Q: What does r²SCAN give for Ba5Al5Sn intermetallic (#187)?
A: The net moment is 0.00 μB/formula unit.

Q: What does PBE give for CaLaTl2 intermetallic (#225)?
A: The net moment is 0.00 μB/formula unit.

Q: What does PBE give for the copper gallium chromium sulfide CuGaCr4S8 (#216) (remark: other calculations of this phase find no net moment)?
A: The net moment is 11.91 μB/formula unit.

Task: estimate the r2SCAN+U result for ZnFeSi4O10 (#130).
Answer: net moment 0.00 μB/formula unit

Task: estimate the r²SCAN result for the silver tantalum telluride Ag3TaTe4 (#6).
Answer: net moment 0.00 μB/formula unit

Q: What does PBEsol+SOC give for the cerium phosphide CeP2 (#14)?
A: The net moment is 0.26 μB/formula unit.

Q: What does mBEEF give for Co5Au intermetallic (#65) (remark: another spin order may be lower)?
A: The net moment is 9.14 μB/formula unit.

Task: estimate the LDA result for RhPt2Ni intermetallic (#156) (remark: another spin order may be lower).
Answer: net moment 1.80 μB/formula unit

Task: estimate the r²SCAN result for Mn9Cu2Al5 intermetallic (#123) (remark: the magnetic order is undecided).
Answer: net moment 0.00 μB/formula unit

Task: estimate the r²SCAN result for the zinc tungsten molybdenum nitride Zn17W18MoN36 (#164).
Answer: net moment 2.58 μB/formula unit

Q: What does PBEsol give for the lutetium rhodium boride LuRh3B (#221)?
A: The net moment is 0.00 μB/formula unit.

Task: estimate the r2SCAN+rVV10 result for the thallium tantalum selenide TlTaSe3 (#62).
Answer: net moment 0.00 μB/formula unit

Q: What does PBE give for the molybdenum manganese nickel boride Mo3Mn2NiB (#227)?
A: The net moment is 0.00 μB/formula unit.

Q: What does r2SCAN+rVV10 give for LiCa2ICl4 (#2)?
A: The net moment is 0.00 μB/formula unit.

Task: estimate the r2SCAN+D4 result for TiOBr (#59).
Answer: net moment 0.00 μB/formula unit

Task: estimate the r²SCAN result for Hf3Os2Hg2 intermetallic (#139).
Answer: net moment 0.00 μB/formula unit

Q: What does r²SCAN give for Sr(HF)2(HF2)F (P1)?
A: The net moment is 0.00 μB/formula unit.

Q: What does HSE06 give for Co4Ni5PtCu2 intermetallic (#139) (remark: another spin order may be lower)?
A: The net moment is 12.25 μB/formula unit.

Q: What does r²SCAN give for the molybdenum nitride Mo3N2 (#194)?
A: The net moment is 0.00 μB/formula unit.

Q: What does r2SCAN+U give for Cd3Ni3(AsO4)4 (P21/c)?
A: The net moment is 0.00 μB/formula unit.

Task: estimate the r2SCAN+U result for Ba3AgCr4(PO4)8 (#1).
Answer: net moment 7.00 μB/formula unit

Q: What does LDA give for the copper manganese bismuth selenide CuMnBiSe3 (#11) (remark: not the ground state)?
A: The net moment is 4.97 μB/formula unit.

Q: What does r²SCAN give for Cr4RhPd intermetallic (#216)?
A: The net moment is 0.00 μB/formula unit.

Q: What does AM05 give for Ni3TeO6 (R3)?
A: The net moment is 2.0 μB/formula unit.